Mn2RhCo (Fm-3m, #225) by LDA (remark: another spin order may be lower) => total spin moment per formula unit 7.92 μB